Computed values

r2SCAN predicts that Co₅Ir [Cmmm] has a Co–Co nearest-neighbor distance of 2.48 Å and a nearest-neighbour bond length d(Co–Ir) of 2.55 Å.